Computed values

r2SCAN+U gives RbK2PuBr6 (P21/c) an occupied Pu 5f band center relative to the valence band maximum of -0.56 eV, a 4p orbital population per Br atom (occupied states) of 5.5 and an occupied Br 4p band center relative to the valence band maximum of -1.92 eV.
r2SCAN+rVV10 predicts that PbCdIn2I6 (R3) has an occupied In 5s band center relative to the valence band maximum of -2.47 eV, a 5p orbital population per In atom (occupied states) of 0.9, a 5p orbital population per I atom (occupied states) of 5.4 and an occupied I 5p band center relative to the valence band maximum of -1.85 eV.
r2SCAN+rVV10 gives Rb2NaIn3Br6 (C2/m) an occupied Br 4p band center relative to the valence band maximum of -2.09 eV.
r2SCAN+rVV10 gives NaPuH2Br8 (P-1) an occupied Br 4p band center relative to the valence band maximum of -1.31 eV.
r2SCAN+U+rVV10 predicts that KIn2CrCl6 (P21/c) has an occupied Cr 3d band center relative to the valence band maximum of -3.16 eV, a 3p orbital population per Cl atom (occupied states) of 5.5 and an occupied Cl 3p band center relative to the valence band maximum of -2.97 eV.
r2SCAN+rVV10 predicts that Cs2LiInCl6 (R-3m) has an occupied Cl 3p band center relative to the valence band maximum of -1.11 eV.
r2SCAN+rVV10 predicts that CsBeGaI4 (P21/m) has an occupied I 5p band center relative to the valence band maximum of -1.77 eV.
DFT (r2SCAN) gives La(SH)2Br (P21/m) an occupied S 3p band center relative to the valence band maximum of -2.33 eV, a 4p orbital population per Br atom (occupied states) of 5.4 and an occupied Br 4p band center relative to the valence band maximum of -2.29 eV.
r2SCAN+rVV10 predicts that K2LiSbI6 (R3) has an occupied I 5p band center relative to the valence band maximum of -1.42 eV.
DFT (r2SCAN) predicts that NaCuUS3 (Cmcm) has an occupied S 3p band center relative to the valence band maximum of -3.32 eV.
r2SCAN+rVV10 predicts that K3Cr2P3S12 (P21/c) has an occupied S 3p band center relative to the valence band maximum of -2.44 eV.
DFT (r2SCAN) predicts that AgInCr4Se8 (F-43m) has an occupied Cr 3d band center relative to the valence band maximum of -2.08 eV, a 4p orbital population per Se atom (occupied states) of 4.6 and an occupied Se 4p band center relative to the valence band maximum of -2.86 eV.
r2SCAN+rVV10 gives Cs4PbSn3Cl12 (Im-3m) an occupied Sn 5s band center relative to the valence band maximum of -6.03 eV, a 5p orbital population per Sn atom (occupied states) of 1.4, a 3p orbital population per Cl atom (occupied states) of 5.6 and an occupied Cl 3p band center relative to the valence band maximum of -4.22 eV.
r2SCAN+rVV10 gives NbC2H6SeCl5 (Cmc21) an occupied Se 4p band center relative to the valence band maximum of -2.24 eV, a 3p orbital population per Cl atom (occupied states) of 5.3 and an occupied Cl 3p band center relative to the valence band maximum of -2.43 eV.
r2SCAN+rVV10 predicts that ZnInGaTeS3 (P1) has an occupied Ga 4s band center relative to the valence band maximum of -7.49 eV, a 4p orbital population per Ga atom (occupied states) of 1.8, a 5s orbital population per Te atom (occupied states) of 1.7, an occupied Te 5s band center relative to the valence band maximum of -10.35 eV, a 5p orbital population per Te atom (occupied states) of 4.4 and an occupied Te 5p band center relative to the valence band maximum of -1.81 eV.
r2SCAN+rVV10 gives CaCe2Te4 (I-42d) an occupied Te 5p band center relative to the valence band maximum of -2.35 eV.
r2SCAN+rVV10 gives K2LaCl5 (Pnma) an occupied Cl 3p band center relative to the valence band maximum of -1.07 eV.
r2SCAN+rVV10 gives GaIrS3 (P21/m) an occupied S 3p band center relative to the valence band maximum of -3.88 eV.
r2SCAN+rVV10 gives Cs2AcScTe4 (P2/m) an occupied Ac 5f band center relative to the valence band maximum of -2.34 eV, a 5s orbital population per Te atom (occupied states) of 1.7, an occupied Te 5s band center relative to the valence band maximum of -10.00 eV, a 5p orbital population per Te atom (occupied states) of 4.8 and an occupied Te 5p band center relative to the valence band maximum of -1.49 eV.
r2SCAN+rVV10 predicts that Rb3AcBr6 (P21/c) has an occupied Br 4p band center relative to the valence band maximum of -0.65 eV.
r2SCAN+rVV10 predicts that AgCdScCl6 (P-31c) has an occupied Cl 3p band center relative to the valence band maximum of -2.50 eV.